## intermetallic Sc5Ag2 [Ibam, orthorhombic]
DFT-r2SCAN results
computed energy band gap: 0.00 eV